## (100)-oriented Ca2LaGa3ZrSi2O14 surface in C2, against: SiC
band alignment (HSE06, as a correction to r²SCAN) results
barrier for electrons from cubic SiC by HSE06: 1.93 eV
barrier for holes from cubic SiC by HSE06: 1.75 eV
limiting barrier from cubic SiC by HSE06 at the most stable face: 1.75 eV